{"compound": "orthorhombic CrLaO3", "method": "r2SCAN+U and HSE06", "static dielectric constant ε_0": 21.9}
{"compound": "MgZn2O3", "space_group": "Cc", "method": "r²SCAN", "static dielectric constant ε_0": 7.6}
{"compound": "GaNaO8Se2", "space_group": "#12", "method": "r²SCAN", "static dielectric constant ε_0": 7.9}
{"compound": "K3S4V", "space_group": "#62", "method": "r2SCAN and r2SCAN+rVV10", "static dielectric constant ε_0": 8.0}
{"compound": "IrO6SrTi", "space_group": "#149", "method": "r2SCAN and HSE06", "static dielectric constant ε_0": 26.3}
{"compound": "Co3Fe4O24P6", "space_group": "#2", "method": "r2SCAN+U and HSE06", "static dielectric constant ε_0": 9.6}
{"compound": "LaRbS2", "space_group": "#166", "system": "at the lattice parameters of RbLaSe2", "method": "GGA-PBEsol", "static dielectric constant ε_0": 16.1}
{"compound": "SrS3", "space_group": "P-421m", "method": "r²SCAN", "static dielectric constant ε_0": 13.2}
{"compound": "N4SiSnZn2", "space_group": "#82", "system": "(001) in-plane biaxial strain of +2%, no out-of-plane cell relaxation", "method": "GGA-PBEsol", "static dielectric constant ε_0": 12.1}
{"compound": "HgMg2Se2Te2Zn", "space_group": "#25", "method": "LDA", "remark": "doubtful", "static dielectric constant ε_0": 11.3}
{"compound": "B2HfO6Sr", "space_group": "#148", "method": "r²SCAN", "static dielectric constant ε_0": 10.8}
{"compound": "rhombohedral Ca3O5Si", "space_group": "#160", "method": "r²SCAN", "static dielectric constant ε_0": 13.2}
{"compound": "BrIOSr2", "space_group": "#46", "method": "GGA-PBEsol", "static dielectric constant ε_0": 11.0}
{"compound": "Al10Ba3O20Pd", "space_group": "#12", "method": "r²SCAN", "static dielectric constant ε_0": 10.0}
{"compound": "NaIn2Br3", "space_group": "Immm", "method": "GGA-PBEsol", "static dielectric constant ε_0": 19.4}
{"compound": "Ba3Ga2Ge4O14", "space_group": "#150", "method": "r²SCAN", "static dielectric constant ε_0": 10.2}
{"compound": "BaTe4O9", "space_group": "C2/c", "method": "LDA", "static dielectric constant ε_0": 20.0, "experimental value": "BaTe4O9 (monoclinic): static permittivity 17.5 (ceramic, microwave frequency)"}
{"compound": "Cs2F4OTe", "space_group": "#63", "method": "r²SCAN", "static dielectric constant ε_0": 7.9}
{"compound": "CN4Sn2", "space_group": "#41", "system": "-1.2% uniaxial deformation along [001]", "method": "GGA-PBEsol", "static dielectric constant ε_0": 11.0}
{"compound": "Mg3CdO4", "space_group": "Cmmm", "method": "r²SCAN", "static dielectric constant ε_0": 13.6}
{"compound": "MoSe4W", "space_group": "#164", "method": "r2SCAN and r2SCAN+rVV10", "static dielectric constant ε_0": 12.5}
{"compound": "FeNi2O12P3Sr", "space_group": "#74", "method": "r2SCAN+U and PBEsol+U", "static dielectric constant ε_0": 8.8}
{"compound": "BeCd4S6Zn", "space_group": "#8", "method": "r²SCAN", "static dielectric constant ε_0": 8.9}
{"compound": "CaO24P6Ti4", "space_group": "#148", "method": "r²SCAN", "static dielectric constant ε_0": 14.5}